{"compound": "Ti2N2BrCl", "space_group": "Pmm2", "method": "r2SCAN+rVV10", "V_zz at the Br nucleus [×10²¹ V/m²]": -13.0, "asymmetry parameter η of the Br EFG tensor": 0.05, "abs(C_Q) for Br [MHz]": 97.4, "highest-frequency Br NQR line [MHz]": 48.7, "V_zz at the Cl nucleus [×10²¹ V/m²]": -5.82, "asymmetry parameter η of the Cl EFG tensor": 0.48}
{"compound": "Tl2RhBr6", "space_group": "Fm-3m", "method": "r2SCAN+rVV10", "V_zz at the Tl nucleus [×10²¹ V/m²]": 0.00, "V_zz at the Rh nucleus [×10²¹ V/m²]": 0.00, "V_zz at the Br nucleus [×10²¹ V/m²]": 37.5, "asymmetry parameter η of the Br EFG tensor": 0.00, "abs(C_Q) for Br [MHz]": 280, "highest-frequency Br NQR line [MHz]": 140}